[r2SCAN meta-GGA] NiGe in C2/m: unit cell volume (Z = 8) = 212.1 Å³
[MS2] Sb4SiSe2S6 in No. 160: cell volume (hexagonal axes, Z = 3) = 1032 Å³